Simulation summary

- α-gallium nitride, complex of a Sc atom occupying a Ga lattice site and a N vacancy: hybrid DFT (HSE06) net spin magnetic moment ms at defect charge +3 0 μ_B, net spin magnetic moment ms at defect charge +2 1 μ_B, net spin magnetic moment ms at defect charge +1 0 μ_B, net spin magnetic moment ms at defect charge 0 1 μ_B
- monoclinic hafnium oxide (space group P2₁/c), complex of a La atom occupying a Hf lattice site and a Nb atom occupying a Hf lattice site: hybrid DFT (HSE06) net spin magnetic moment ms at defect charge +2 2 μ_B, net spin magnetic moment ms at defect charge +1 1 μ_B, net spin magnetic moment ms at defect charge 0 0 μ_B, net spin magnetic moment ms at defect charge -1 1 μ_B, net spin magnetic moment ms at defect charge -2 2 μ_B